Computed values

| compound | symmetry | method | minimum vertical QP gap in eigenvalue-only self-consistent GW with fixed W (evGW0) [eV] |
|---|---|---|---|
| Ba$_5$Sb$_2$O$_2$ | No. 12 | evGW0 from r2SCAN | 2.05 |